First-principles data

CdVO3 [#62] / r2SCAN+U / rms displacement at 298 K (O, a): 0.099 Å / rms displacement at 298 K (O, b): 0.093 Å / rms displacement at 298 K (O, c): 0.104 Å
SrPdRhO6 [P312] / r2SCAN / shear modulus: 40.4 GPa / Young's modulus: 107 GPa / Poisson ratio: 0.32 / density: 5.25 g/cm³ / hydrostatic bulk modulus: 93.6 GPa / universal anisotropy index: 0.74
Ba4N2FCl [R-3m] / PET-MAD-S 1.6 (machine-learned potential) / lowest optical phonon at the zone centre (negative if imaginary): 31.43 cm⁻¹
Co2Pt(01-11) slab [#164] / r2SCAN / work function: 5.1 eV
Cs2TiI4 [#69] / HSE06 / sizes of the largest moments within atomic spheres (Ti): 1.70 μB
TaTi2Ru [#123] / PBEsol / bulk modulus: 187 GPa
Sc4CNS2 [#164] / r2SCAN / resistivity times mean free path along worst axis: 166 ×10⁻¹⁶ Ω m²
BiSbTeSe2 [#160] / optB86b-vdW / exfoliation energy: 24.6 meV/Å²
tetragonal yttrium oxyfluoride, Y 3d photoelectron line, reference: yttrium, in space group 194 / r2SCAN / binding energy from the valence band top: 155.38 eV / binding energy shift: -0.42 eV / initial state part of the shift: -3.08 eV / screening part of the shift: 2.66 eV
sodium aluminate (NaAlO2) [#122] / HSE06 / volume: 12 Å³/atom
Ba12SrO6(O2)7(001) slab [#139] / r2SCAN (remark: from the mean of two faces 1.0 eV apart; the crystal distorts in a learned potential) / surface semilocal ionisation energy: 3.26 eV / surface semilocal electron affinity: 1.37 eV
LaAgF4 [#123] / HSE06 / calculated band gap: 4.8 eV
Cu9Zn2Ge [#123] / r2SCAN (remark: metallic, and in good metals electrons carry most of the heat) / bulk over shear modulus: 2.93 / longitudinal sound speed: 4.92 km/s / transverse sound speed: 2.38 km/s / mean sound speed: 2.68 km/s / Debye temperature: 347 K / minimum lattice thermal conductivity: 1.0 W/(m K)
Sc6Zn2CN [#225] / r2SCAN / absorption of a small sphere in water (400 to 700 nm): 14 μm²/μm³ / absorption of a small sphere in water (700 to 1350 nm): 4.9 μm²/μm³
Cs2CoO3 [#64] / HSE06 / sizes of the largest moments within atomic spheres (Co): 2.96 μB / sizes of the largest moments within atomic spheres (O): 0.50 μB
D019 MoIr3 / optB88-vdW / density of states within about 0.2 eV of the Fermi level: 0.616 states/eV per atom
Rb2CuMnBr6 [I4/mmm] / r2SCAN+U+rVV10 / energy of formation: -1.3 eV/atom
TaY on amorphous Al2O3 / r2SCAN with HSE06 band edges (remark: a learned potential made the glass; doubtful) / hole barrier: 4.921 eV
NbW3S7Se [P3m1], +1.5% biaxial strain in the (0001) plane / GFN1-xTB (tight binding) / density of states within about 0.4 eV of the Fermi level: 0.307 states/eV per atom
AgSO4 [I-4] / r2SCAN / density of states within about 0.2 eV of the Fermi level: 0.610 states/eV per atom
Mo (110)/ZrC (001) / r2SCAN+rVV10 / work of separation: 3.46 J/m² / work of adhesion (at most twice the metal's surface energy): 3.46 J/m² / contact angle: 88.4 degrees / spacing: 1.69 Å
wurtzite-stannite Cu2CdSiSe4, v_Se center, site 4b at 0.23 0.16 0.64 / r2SCAN with HSE06 band edges / unpaired electrons (charge +2): 0.00 / unpaired electrons (charge 0): 0.00 / unpaired electrons (charge -1): 1 / unpaired electrons (charge -2): 0.00
aluminum azide (Al(N3)3) [#148] / r2SCAN / shear modulus: 5 GPa / Young's modulus: 13 GPa
Sc6Ga2CO [Fm-3m] / r2SCAN / shear modulus: 86.5 GPa / Young's modulus: 205 GPa / Poisson ratio: 0.19 / density: 4.26 g/cm³ / hydrostatic bulk modulus: 109 GPa / universal anisotropy index: 0.03